Computed values

| Formula | Symmetry | Theory | Remark | Net moment [μB/formula unit] |
|---|---|---|---|---|
| Ni2P3V4 | Amm2, No. 38 | r²SCAN | - | 0.00 |
| N2Nb3 | R-3c, No. 167 | rev-vdW-DF2 | - | 0.00 |
| BaCaS4Si | Pnma, No. 62 | r²SCAN | - | 0.00 |
| Sr2NiF6 | P42/mnm | r²SCAN+U | - | 2.00 |
| InMoO6 | Imm2, No. 44 | r²SCAN+rVV10 | - | 0.00 |
| RbAgCl3 | I4/mmm | r²SCAN+rVV10 | - | 0.00 |
| AgO5PRu | Pnma, No. 62 | r²SCAN+rVV10 | - | 0.00 |
| Ag3CsS2 | C2/m, No. 12 | r²SCAN | - | 0.00 |
| NaWO3(OH)·H2O | P21, No. 4 | r²SCAN+rVV10 | - | 0.00 |
| Y5S7 | C2/m | r²SCAN | - | 0.00 |
| IrMn5 | Cmmm, No. 65 | LDA | - | 0.00 |
| VMoMnGe | F-43m | SOGGA | not the ground state | 0.70 |
| CrPdTe4 | P2/m, No. 10 | HSE06 | other calculations of this phase find no net moment | 2.80 |
| Mn3Nb2Si | P63/mmc, No. 194 | r²SCAN | the magnetic order is undecided | 0.00 |
| orthorhombic K3S4Sb | - | r²SCAN+rVV10 | - | 0.00 |
| CaCu3Mn3O12Ru | R-3, No. 148 | r²SCAN | - | 8.29 |